## LuBiB$_2$O$_6$ (R$\bar{3}$, rhombohedral), lead-on-bismuth substitution (PbBi)
r²SCAN with HSE06 band edges results
unpaired electrons (charge +1): 0.00
unpaired electrons (charge 0): 1
unpaired electrons (charge -1): 0.00

## ScAlTeO6 (P-31c), Sc vacancy
r²SCAN with HSE06 band edges results
unpaired electrons (charge -2): 1
unpaired electrons (charge -3): 0.00

## AgInSeS (Cc), In vacancy
r²SCAN+rVV10 with HSE06 band edges results
remark: further charges may be stable
unpaired electrons (charge +2): 1
unpaired electrons (charge +1): 0.00
unpaired electrons (charge 0): 1
unpaired electrons (charge -1): 0.00
unpaired electrons (charge -2): 1

## MoMgTeO$_6$ (P2$_1$2$_1$2, orthorhombic), fluorine-on-oxygen substitution (FO), multiplicity 4, Wyckoff letter c, fractional position 0.22, 0.67, 0.11
r²SCAN+rVV10 with HSE06 band edges results
unpaired electrons (charge +1): 0.00
unpaired electrons (charge 0): 1
unpaired electrons (charge -1): 0.00

## fergusonite NbLaO$_4$, niobium self-interstitial (Nb$_{\mathrm{i}}$)
r²SCAN with HSE06 band edges results
unpaired electrons (charge +5): 0.00
unpaired electrons (charge +4): 1
unpaired electrons (charge +3): 0.00
unpaired electrons (charge +2): 1
unpaired electrons (charge +1): 0.00
unpaired electrons (charge 0): 1

## wurtzite BeO (P6$_3$mc, hexagonal), sulfur-on-oxygen substitution (SO)
r²SCAN with HSE06 band edges results
remark: further charges may be stable
unpaired electrons (charge +4): 0.00
unpaired electrons (charge +3): 1
unpaired electrons (charge +2): 0.00
unpaired electrons (charge +1): 1
unpaired electrons (charge 0): 0.00
unpaired electrons (charge -2): 0.00

## luzonite-type Ga$_3$InN$_4$, carbon-on-nitrogen substitution (CN)
r²SCAN with HSE06 band edges results
unpaired electrons (charge 0): 1
unpaired electrons (charge -1): 0.00

## In$_2$CaS$_4$ (Cccm, orthorhombic), lithium-on-calcium substitution (LiCa)
r²SCAN with HSE06 band edges results
remark: further charges may be stable
unpaired electrons (charge 0): 1
unpaired electrons (charge -1): 0.00

## ZnAg$_2$SiS$_4$ (Pc, monoclinic), zinc on the silicon site (ZnSi)
r²SCAN with HSE06 band edges results
unpaired electrons (charge +1): 1
unpaired electrons (charge -1): 1
unpaired electrons (charge -2): 0.00

## La3AgO6 (P2/m), La on Ag's site
r²SCAN with HSE06 band edges results
unpaired electrons (charge +3): 1
unpaired electrons (charge +2): 0.00
unpaired electrons (charge 0): 0.00

## scheelite-type SrMoO4 (I41/a), Mo vacancy
r²SCAN with HSE06 band edges results
unpaired electrons (charge +2): 2
unpaired electrons (charge +1): 1
unpaired electrons (charge -1): 1
unpaired electrons (charge -2): 0.00
unpaired electrons (charge -3): 1
unpaired electrons (charge -4): 0.00

## Li$_3$SbO$_4$ (P2/c, monoclinic), silicon-on-antimony substitution (SiSb)
r²SCAN with HSE06 band edges results
unpaired electrons (charge +1): 0.00
unpaired electrons (charge 0): 1
unpaired electrons (charge -1): 0.00